Simulation summary

Within r²SCAN, monoclinic RuAc<sub>2</sub>O<sub>6</sub>H (space group P2<sub>1</sub>/c) is found to have an actinium electric field gradient (V<sub>zz</sub>) of 43.0 ×10²¹ V/m², an electric field gradient asymmetry η at the actinium nucleus of 0.67, a ruthenium electric field gradient (V<sub>zz</sub>) of -4.12 ×10²¹ V/m², an electric field gradient asymmetry η at the ruthenium nucleus of 0.18, an absolute value of the nuclear quadrupole coupling constant of ruthenium of 45.9 MHz and a highest-frequency Ru NQR line of 13.7 MHz.